When Mo3 Ta5 (space group C2/m) is calculated with DFT (r2SCAN), the E_hull is 14 meV atom⁻¹, the crystal binding energy relative to isolated atoms is 7.24 eV per atom, the electronic DOS g(EF) is 0.75 per eV per atom, the band value of the electronic specific heat coefficient is 14.24 mJ/(mol K²), the ρ_calc is 14.55 g/cc and the energy of formation including the spin-orbit interaction is -0.162 eV per atom.
When MnFeAl2 (space group I4/mmm) is calculated with DFT (r2SCAN), the E_hull is 0.0 meV atom⁻¹, the crystal binding energy relative to isolated atoms is 4.06 eV per atom, the electronic DOS g(EF) is 0.47 per eV per atom, the band value of the electronic specific heat coefficient is 4.48 mJ/(mol K²) and the ρ_calc is 5.11 g/cc.
When Ca7 N2 Sb3 (space group Cmmm) is calculated with DFT (r2SCAN), the E_hull is 76 meV atom⁻¹, the crystal binding energy relative to isolated atoms is 3.84 eV per atom, the electronic DOS g(EF) is 0.35 per eV per atom, the band value of the electronic specific heat coefficient is 9.8 mJ/(mol K²), the ρ_calc is 3.86 g/cc and the energy of formation including the spin-orbit interaction is -1.191 eV per atom.
When La1 Mo1 P2 Ru1 (space group I-4m2) is calculated with DFT (r2SCAN), the E_hull is 123 meV atom⁻¹, the crystal binding energy relative to isolated atoms is 5.49 eV per atom, the electronic DOS g(EF) is 0.65 per eV per atom, the band value of the electronic specific heat coefficient is 7.65 mJ/(mol K²) and the ρ_calc is 7.27 g/cc.